Simulation summary

At the r²SCAN level, Ga2AlSb3 (P3m1) shows a unit cell volume of 174.6 Å³ and a number of atoms in the cell of 6.